Task: estimate the hybrid DFT (HSE06) result for CuSc5S8 (F-43m).
Answer: theoretical min. direct gap 2.10 eV and theoretical energy gap including spin-orbit interaction 2.07 eV

Q: What does r2SCAN+U give for BaMn2O3 (Immm)?
A: The rms displacement of Ba along the a axis at 298 K is 0.083 Å, the b-axis RMS displacement of Ba at 298 K is 0.094 Å, the root-mean-square displacement of barium along the c axis at 298 K is 0.087 Å, the rms displacement of Mn along the a axis at 298 K is 0.087 Å, the b-axis RMS displacement of Mn at 298 K is 0.078 Å and the root-mean-square displacement of manganese along the c axis at 298 K is 0.073 Å.

Task: estimate the TPSS result for FeCoNi2 (P4/mmm).
Answer: net spin moment 1.39 Bohr magnetons per atom

Q: What does hybrid DFT (HSE06) give for C6H8ClNO3 (P2_1/c)?
A: The theoretical E_g is 4.17 eV.

Task: estimate the r2SCAN+rVV10 shifted to the HSE06 gap result for BaSnS2 (Pmn2_1).
Answer: static refractive index n(0) 2.81, electronic dielectric constant 7.89, refractive index at a wavelength of 589 nm 3.11, birefringence Δn at long wavelengths 0.114, birefringence (λ = 589 nm) 0.751 and direct optical absorption onset E_onset at 1 μm⁻¹ 1.39 eV

Task: estimate the HISS+SOC result for Cd3PbSTe3 (P3m1) (lattice parameters set to Cd3HgSTe3 values).
Answer: theoretical direct gap E_g,dir 1.541 eV

Task: estimate the DFT (r2SCAN) result for Hg5Ga16Ge3As24 (Pmm2).
Answer: E_form -0.26 eV per atom

Task: estimate the DFT (r2SCAN) result for Cu2CdGeS2Te2 (P1).
Answer: cell length a 5.834 Å, lattice constant b 5.840 Å, c-axis lattice parameter 6.897 Å, density ρ 5.482 g/cm³, mean nearest-neighbor separation 2.402 Å and mean separation ⟨d⟩ between cadmium and its 4 closest neighbors 2.700 Å

Q: What does r2SCAN+U give for Mg2MnPuO6 (R3)?
A: The energy above the hull (EAH) is 159 meV/atom, the density ρ is 6.59 g/cm³ and the heat of formation with spin-orbit effects included is -2.784 eV per atom.

Task: estimate the DFT (r2SCAN) result for KCr20S32 (P2/m).
Answer: atomic volume 19.4 A^3/atom

Q: What does DFT (r2SCAN) give for HfZrTiNi4As4 (Pm)?
A: The 5d-projected electron count per Hf site in the occupied bands is 3.2, the band center ε_5d − E_F of occupied Hf states is -3.40 eV, the 4d-projected electron count per Zr site in the occupied bands is 3.2, the band center ε_4d − E_F of occupied Zr states is -3.12 eV, the 3d-projected electron count per Ti site in the occupied bands is 3.0 and the band center ε_3d − E_F of occupied Ti states is -2.29 eV.

Task: estimate the r2SCAN+SOC result for NaAlGe (P4/nmm) (remark: The undoped crystal's own electrons and holes change the coefficient by 10 μV/K or more up to 10²⁰ per cm³ at 300 K, up to 10²¹ at 600 K and up to 10²¹ at 900 K, and the second set's often at heavier doping and lower temperature too. Those values hang on the overlap, and on giving electrons and holes the same relaxation time. r2SCAN can close a real gap. HSE06 gives these bands no gap).
Answer: thermoelectric power of the undoped crystal at 300 K 36 μV/K, thermoelectric power of the undoped crystal at 600 K 51 μV/K and thermoelectric power of the undoped crystal at 900 K 50 μV/K

Q: What does MACE-MPA-0 (machine-learned potential) give for Sc4SnO8 (C2/m)?
A: The frequency of the lowest Γ-point optical mode (negative values denote imaginary frequencies) is 105.7 cm^-1.

Q: What does HSE06+SOC give for YPtGe2 (Immm)?
A: The undoped conductivity σ along lattice vector a divided by scattering time τ at 300 K is 360 ×10¹⁸ per Ω m s, the undoped conductivity σ along lattice vector a divided by scattering time τ at 600 K is 360 ×10¹⁸ per Ω m s, the undoped conductivity σ along lattice vector a divided by scattering time τ at 900 K is 370 ×10¹⁸ per Ω m s, the undoped electrical conductivity over relaxation time along the b axis at 300 K is 100 ×10¹⁸ per Ω m s, the undoped electrical conductivity over relaxation time along the b axis at 600 K is 100 ×10¹⁸ per Ω m s and the undoped electrical conductivity over relaxation time along the b axis at 900 K is 100 ×10¹⁸ per Ω m s.

Q: What does r2SCAN+U+rVV10 give for InV(BF4)F2 (P1)?
A: The E_form is -2.67 eV per atom.

Q: What does r2SCAN+rVV10 give for C10H8Cl2N2O3S2Sb2 (P-1)?
A: The average net Bader charge per Cl atom is -0.68 e.

Q: What does r2SCAN+rVV10 give for MnZrSe4 (C2/m) (300 K)?
A: The cutoff frequency for 50% of the phonon heat transport is 42 cm^-1 and the cutoff frequency for 90% of the phonon heat transport is 102 cm^-1.

Task: estimate the r2SCAN+SOC result for Ir4Hg3Si (I4/mmm).
Answer: E_form 0.34 eV per atom

Task: estimate the r2SCAN+rVV10 result for a CuI (110) [F-43m]/Mg2V2O7 (001) [P-1] stack.
Answer: separation work 0.243 J m-2, closest atomic contact across the interface 2.00 Å and interface dipole barrier 0.502 eV

Task: estimate the r2SCAN+rVV10 shifted to the HSE06 gap result for CsAgYCl5 (C2/c).
Answer: real part of the refractive index at 589 nm with the electric field 29° off the a axis 1.72, RI at 589 nm (45° from the c axis) 1.76 and refractive index along the b axis at 589 nm 1.76

Q: What does vdW-DF-C09 give for As2SSe2 (R-3m) (uniaxially strained by +1.2% along [11-20]) (remark: doubtful)?
A: The m_h* (harmonic average over directions) is 0.354 m_0.

Q: What does r2SCAN+rVV10 give for MgHg2Br6 (C2/m)?
A: The electric field gradient V_zz at Mg is -1.87 ×10²¹ V/m², the EFG asymmetry parameter η at the Mg site is 0.07, the absolute value of the nuclear quadrupole coupling constant of magnesium is 9.00 MHz and the highest-frequency Mg NQR line is 2.70 MHz.

Task: estimate the DFT (r2SCAN) result for Sr2Au2Al3 (C2/m).
Answer: electric field gradient V_zz at Sr -7.43 ×10²¹ V/m², EFG asymmetry parameter η at the Sr site 0.94, absolute value of the nuclear quadrupole coupling constant of strontium 54.8 MHz and highest-frequency Sr NQR line 8.44 MHz

Q: What does a dielectric-dependent hybrid+SOC give for YSc0.25In0.75O3/Ba0.5Sr0.5TiO3 on Sr0.5Pb0.5TiO3(001)?
A: The VBO (YSc0.25In0.75O3 − Ba0.5Sr0.5TiO3) is -0.232 eV, the theoretical bandgap of YSc0.25In0.75O3 is 5.51 eV and the theoretical bandgap of Ba0.5Sr0.5TiO3 is 3.29 eV.